DFT results

* ZrTiNb (space group Pm): DFT-r2SCAN ΔE_hull 118 meV atom⁻¹, atomisation energy per atom 5.48 eV atom⁻¹, volumetric mass density 6.59 g/cc
* TaSrF6 (space group R-3m): DFT-r2SCAN ΔE_hull 143 meV atom⁻¹, atomisation energy per atom 5.50 eV atom⁻¹, volumetric mass density 3.77 g/cc, E_form (SOC) -3.620 eV atom⁻¹
* PuSrLi2Br8 (space group P-1): r2SCAN+U ΔE_hull 39 meV atom⁻¹, volumetric mass density 4.05 g/cc
* Na2USb2S6 (space group C2/m): r2SCAN+rVV10 ΔE_hull 52 meV atom⁻¹, atomisation energy per atom 3.97 eV atom⁻¹, volumetric mass density 4.40 g/cc, E_form (SOC) -1.023 eV atom⁻¹
* CoLiK2H6 (space group P-3m1): DFT-r2SCAN ΔE_hull 0.0 meV atom⁻¹, atomisation energy per atom 2.58 eV atom⁻¹, volumetric mass density 1.97 g/cc
* NbCsBr3Cl3 (space group R3m): r2SCAN+rVV10 ΔE_hull 37 meV atom⁻¹, atomisation energy per atom 3.55 eV atom⁻¹, volumetric mass density 3.40 g/cc
* minyulite (KAl2(PO4)2(OH)·4H2O): r2SCAN+rVV10 ΔE_hull 0.0 meV atom⁻¹, atomisation energy per atom 4.72 eV atom⁻¹, volumetric mass density 2.51 g/cc; vs lab value: density = 2.45 g/cm³ (minyulite, specific gravity)
* metascolecite (CaAl2Si3O10·2H2O): DFT-r2SCAN ΔE_hull 21 meV atom⁻¹, atomisation energy per atom 5.64 eV atom⁻¹, volumetric mass density 2.24 g/cc
* YRb3F6 (space group I4/mmm): DFT-r2SCAN ΔE_hull 113 meV atom⁻¹, atomisation energy per atom 4.62 eV atom⁻¹, volumetric mass density 3.25 g/cc
* orthorhombic ruthenium sesquisilicide: DFT-r2SCAN ΔE_hull 0.0 meV atom⁻¹, atomisation energy per atom 5.94 eV atom⁻¹, volumetric mass density 6.93 g/cc; vs lab value: density = 6.96 g/cm³ (300 K)
* BaRb2GeBr6 (space group P21/c): r2SCAN+rVV10 ΔE_hull 66 meV atom⁻¹, atomisation energy per atom 3.38 eV atom⁻¹, volumetric mass density 3.91 g/cc
* C18H54B2P2Si4 (space group P-1): r2SCAN+rVV10 ΔE_hull 65 meV atom⁻¹, atomisation energy per atom 4.01 eV atom⁻¹, volumetric mass density 1.11 g/cc
* hydrogen hexacyanocobaltate(III) (space group P-31m): DFT-r2SCAN ΔE_hull 391 meV atom⁻¹, atomisation energy per atom 5.09 eV atom⁻¹, volumetric mass density 1.82 g/cc
* Rb6SrBr8 (space group R-3): r2SCAN+rVV10 ΔE_hull 26 meV atom⁻¹, atomisation energy per atom 3.31 eV atom⁻¹, volumetric mass density 3.58 g/cc
* HfIn2Br6 (space group R-3): r2SCAN+rVV10 ΔE_hull 5 meV atom⁻¹, atomisation energy per atom 3.56 eV atom⁻¹, volumetric mass density 5.19 g/cc, E_form (SOC) -1.230 eV atom⁻¹
* FeLi4H6 (space group Im-3m): DFT-r2SCAN ΔE_hull 11 meV atom⁻¹, atomisation energy per atom 2.66 eV atom⁻¹, volumetric mass density 1.58 g/cc
* Cu3YS3 (space group P-31m): DFT-r2SCAN ΔE_hull 0.0 meV atom⁻¹, atomisation energy per atom 4.54 eV atom⁻¹, volumetric mass density 5.12 g/cc; vs lab value: Cu3YS3 (trigonal, P-3): density = 4.9 g/cm³ (X-ray)
* PuTl3K2O6 (space group C2/m): r2SCAN+U ΔE_hull 54 meV atom⁻¹, volumetric mass density 7.52 g/cc
* HgAcCsTe3 (space group Cmcm): r2SCAN+rVV10 ΔE_hull 0.0 meV atom⁻¹, atomisation energy per atom 3.41 eV atom⁻¹, volumetric mass density 6.41 g/cc, E_form (SOC) -1.271 eV atom⁻¹
* Cu2BaTe2 (space group Fddd): r2SCAN+rVV10 ΔE_hull 93 meV atom⁻¹, atomisation energy per atom 3.89 eV atom⁻¹, volumetric mass density 6.43 g/cc, E_form (SOC) -0.783 eV atom⁻¹
* Ni3Rb2Se4 (space group Fmmm): r2SCAN+rVV10 ΔE_hull 0.0 meV atom⁻¹, atomisation energy per atom 3.77 eV atom⁻¹, volumetric mass density 5.10 g/cc
* NpNa2SbSe4 (space group P2/m): r2SCAN+rVV10 ΔE_hull 19 meV atom⁻¹, atomisation energy per atom 3.82 eV atom⁻¹, volumetric mass density 5.74 g/cc, E_form (SOC) -1.195 eV atom⁻¹
* gamma-boron: DFT-r2SCAN ΔE_hull 29 meV atom⁻¹, atomisation energy per atom 6.16 eV atom⁻¹, volumetric mass density 2.57 g/cc; vs lab value: density = 2.52 g/cm³ (γ (orthorhombic)); B (phase not stated): cohesive energy = 565 kJ/mol (atomisation enthalpy at 298 K)
* MnZnRbCl5 (space group C2/c): r2SCAN+U+rVV10 ΔE_hull 15 meV atom⁻¹, volumetric mass density 3.02 g/cc
* C5H16Cl2O9P2Zn (space group P-1): r2SCAN+rVV10 ΔE_hull 146 meV atom⁻¹, atomisation energy per atom 4.12 eV atom⁻¹, volumetric mass density 2.02 g/cc
* C11H18N4O2S2 (space group P-1): r2SCAN+rVV10 ΔE_hull 284 meV atom⁻¹, atomisation energy per atom 4.36 eV atom⁻¹, volumetric mass density 1.55 g/cc
* In2Co2O7 (space group I41/amd): r2SCAN+U ΔE_hull 73 meV atom⁻¹, volumetric mass density 6.84 g/cc
* AlCoLi2O4 (space group C2/m): r2SCAN+U ΔE_hull 0.0 meV atom⁻¹, volumetric mass density 4.26 g/cc
* calcium fluoride (space group Fm-3m): DFT-r2SCAN ΔE_hull 0.0 meV atom⁻¹, atomisation energy per atom 5.53 eV atom⁻¹, volumetric mass density 3.22 g/cc; vs lab value: cohesive energy = 374 kcal/mol, or 5.41 eV per atom, density = 3.18 g/cm³ (natural)
* Pu3PaCs3Se8 (space group R-3m): r2SCAN+rVV10 ΔE_hull 2 meV atom⁻¹, atomisation energy per atom 4.60 eV atom⁻¹, volumetric mass density 6.21 g/cc, E_form (SOC) -1.783 eV atom⁻¹
* NpNaCs2F6 (space group Fm-3m): r2SCAN+U ΔE_hull 6 meV atom⁻¹, volumetric mass density 5.41 g/cc
* Pm3Nd5N8 (space group R-3m): DFT-r2SCAN (remark: 4f levels left out) ΔE_hull 1 meV atom⁻¹, volumetric mass density 7.77 g/cc